First-principles data

Within r2SCAN, LiLa2VO6 in P-1 is found to have a K/μ of 2.34, a compressional wave velocity of 5.63 km/s, a shear sound velocity of 2.94 km/s, an average speed of sound of 3.28 km/s, a Debye temperature of 406 K and a minimum lattice thermal conductivity κ_min of 1.1 W/m-K. TaNb5C6 in C2/m, monoclinic was studied in r2SCAN, where its average interband ε_2 from 800 to 2500 nm equals 16.7, its volume-normalized absorption cross-section of a small spherical particle in water, averaged over λ = 700–1350 nm equals 5.8 μm² per μm³ and its volume-normalized absorption cross-section of a small spherical particle in water, averaged over λ = 400–700 nm equals 21.0 μm² per μm³. LiSc2Mg5 in I4/mmm, tetragonal was studied in r2SCAN, where its ⟨V_Bader⟩(Li) equals 4.1 Å^3, its ⟨V_Bader⟩(Sc) equals 18.9 Å^3 and its ⟨V_Bader⟩(Mg) equals 27.6 Å^3. Sc2TiVO6 in R3, rhombohedral was studied in HSE06 (remark: not the ground state), where its hole eff. mass (directional harmonic avg.) equals 4.490 mₑ and its maximum atom-resolved spin moment equals 2.223 μ_B.